Calculated properties

When Ga2Co3Ta (P-3m1) is calculated with r2SCAN, the magnetic moment is 2.05 μB/formula unit.
When Al2Ir2NiFeZr2 (P-4m2) is calculated with r2SCAN, the magnetic moment is 0.00 μB per formula unit.
We ran r2SCAN on GdNaSiS4 (Pnma) (remark: the magnetic order is undecided) and found that its net moment is 7.0 μB per formula unit.
We ran PBE on Ni3Ca2B6 (Cmmm) and found that its net moment is 0.00 μB per formula unit.
When GaNb7Ti2 (P4/mmm) is calculated with PBE, the net magnetic moment is 0.00 μB per formula unit.
When FeLiP (P4/nmm) is calculated with PBEsol, the magnetic moment is 0.00 μB/formula unit.
When Zr3Mg2Sc3 (Immm) is calculated with r2SCAN, the total magnetic moment is 0.00 μB per formula unit.
When InAu2PdCo (P3m1) is calculated with LDA, the net moment is 0.00 μB per formula unit.
We ran PBEsol on Ni6CoMn (Pmm2) (remark: another spin order may be lower) and found that its magnetic moment is 8.39 μB/formula unit.
We ran SOGGA on Ni5Cu7 (P3m1) and found that its magnetic moment per formula unit is 0.11 μB.
When Er2LuC2 (P-3m1) is calculated with r2SCAN (remark: 4f moments left out; the magnetic order is undecided), the total spin moment per formula unit is 0.62 μB.
We ran r2SCAN+U+rVV10 on NiLaO3 (R-3c) and found that its net magnetic moment per formula unit is 1.0 μB.
We ran PBE on cubic Sr2NiWO6 (Fm-3m) (remark: other calculations of this phase find no net moment) and found that its magnetic moment is 2.0 μB/formula unit.
When SnBa3O5 (Amm2) is calculated with r2SCAN, the total spin moment is 0.00 μB/formula unit.
We ran r2SCAN on V10KS16 (P2/c) and found that its net magnetic moment is 0.00 μB/formula unit.
We ran r2SCAN+rVV10 on GaCdAgTe3 (C222_1) and found that its magnetic moment is 0.00 μB/formula unit.
We ran PBE on PtCo3Fe4 (Cmmm) (remark: another spin order may be lower) and found that its net moment per formula unit is 17.17 μB.
When BeB2S4 (P4_2/m) is calculated with r2SCAN, the total spin moment is 0.00 μB per formula unit.
When In2GeTe4 (I-4) is calculated with r2SCAN+rVV10, the net magnetic moment per formula unit is 0.00 μB.
When TiPt2O6 (P4_2/mnm) is calculated with r2SCAN+U, the magnetic moment per formula unit is 0.00 μB.
When Ca6TiO8 (Fm-3m) is calculated with r2SCANh, the total spin moment per formula unit is 0.00 μB.
We ran optB88-vdW on CoPt3 (Pm-3m) and found that its net magnetic moment is 2.79 μB/formula unit.
When Hf2Sb3Te (Pnnm) is calculated with r2SCAN+rVV10, the net moment per formula unit is 0.00 μB.
When ZrGeSi (Cmcm) is calculated with r2SCAN, the magnetic moment is 0.00 μB/formula unit.